Simulation summary

1. monoclinic Y2Sc2C3 in C2/m: r2SCAN meta-GGA solar absorptance of an opaque sample 61 %, visible light transmittance of a 10 nm film 40 %, bandwidth of hyperbolic dispersion 0.00 eV, ⟨ε_2^inter⟩ (800–2500 nm) 11
2. tetragonal Cs2Hg2SnBr4 in I4/mmm: r2SCAN+rVV10 solar absorptance of an opaque sample 66 %, visible light transmittance of a 10 nm film 81 %, bandwidth of hyperbolic dispersion 1.41 eV, ⟨ε_2^inter⟩ (800–2500 nm) 7.4
3. Zr2BiP in R3m: r2SCAN meta-GGA solar absorptance of an opaque sample 46 %, visible light transmittance of a 10 nm film 22 %, bandwidth of hyperbolic dispersion 0.00 eV, ⟨ε_2^inter⟩ (800–2500 nm) 39
4. trigonal MgTi3S6 in P-3m1: r2SCAN+rVV10 solar absorptance of an opaque sample 70 %, visible light transmittance of a 10 nm film 51 %, bandwidth of hyperbolic dispersion 0.00 eV, ⟨ε_2^inter⟩ (800–2500 nm) 7.5
5. monoclinic MoGa3 in C2/m: r2SCAN meta-GGA solar absorptance of an opaque sample 48 %, visible light transmittance of a 10 nm film 17 %, bandwidth of hyperbolic dispersion 0.00 eV, ⟨ε_2^inter⟩ (800–2500 nm) 13
6. monoclinic InTaI6 in C2/m: r2SCAN+rVV10 solar absorptance of an opaque sample 68 %, visible light transmittance of a 10 nm film 52 %, bandwidth of hyperbolic dispersion 0.92 eV, ⟨ε_2^inter⟩ (800–2500 nm) 3.4
7. tetragonal PaFeAsN in P4/nmm: r2SCAN meta-GGA solar absorptance of an opaque sample 53 %, visible light transmittance of a 10 nm film 38 %, bandwidth of hyperbolic dispersion 0.00 eV, ⟨ε_2^inter⟩ (800–2500 nm) 21
8. tetragonal Ru2HfSi in P4/mmm: r2SCAN meta-GGA solar absorptance of an opaque sample 51 %, visible light transmittance of a 10 nm film 25 %, bandwidth of hyperbolic dispersion 0.00 eV, ⟨ε_2^inter⟩ (800–2500 nm) 23
9. ScIr3Ge7 in R-3c: r2SCAN meta-GGA solar absorptance of an opaque sample 48 %, visible light transmittance of a 10 nm film 18 %, bandwidth of hyperbolic dispersion 0.00 eV, ⟨ε_2^inter⟩ (800–2500 nm) 19
10. cubic ZrCuIn in F-43m: r2SCAN meta-GGA solar absorptance of an opaque sample 50 %, visible light transmittance of a 10 nm film 22 %, ⟨ε_2^inter⟩ (800–2500 nm) 23
11. cubic Zr4Ru7Ge6 in Im-3m: r2SCAN meta-GGA solar absorptance of an opaque sample 45 %, visible light transmittance of a 10 nm film 12 %, ⟨ε_2^inter⟩ (800–2500 nm) 30
12. YbCN3H3 in P63/m: r2SCAN meta-GGA solar absorptance of an opaque sample 86 %, visible light transmittance of a 10 nm film 83 %, bandwidth of hyperbolic dispersion 0.00 eV, ⟨ε_2^inter⟩ (800–2500 nm) 1.5